## Li3NdSb2 [P-3m1]
r2SCAN meta-GGA results
remark: 4f moments left out
total magnetic moment: 0.00 μB/formula unit